First-principles data

r2SCAN gives Al₂Ag₅Ni in No. 123 a volume of the conventional unit cell (Z = 1) of 124.6 Å³.